Computed values

* Cd4MnPd5 [P4/mmm], spins ferromagnetic: PBEsol ΔE<sub>f</sub> -0.36 eV/atom
* BaIrO3 [Pm-3m]: LAK ΔE<sub>f</sub> -1.75 eV/atom
* Rh2PtSn4 [R-3m]: r2SCAN ΔE<sub>f</sub> -0.46 eV/atom
* Pd<sub>6</sub>Sr<sub>2</sub>Ge [C2/m]: r2SCAN ΔE<sub>f</sub> -0.61 eV/atom
* Sr2LaTaO6 [P21]: SCAN ΔE<sub>f</sub> -3.38 eV/atom
* DyH3 [P63/mmc]: r2SCAN ΔE<sub>f</sub> -0.59 eV/atom
* Fr3NpCl6 [C2/m]: r2SCAN+U ΔE<sub>f</sub> -2.31 eV/atom
* Ga<sub>4</sub>NbTi<sub>5</sub> [P4/mmm]: r2SCAN ΔE<sub>f</sub> -0.39 eV/atom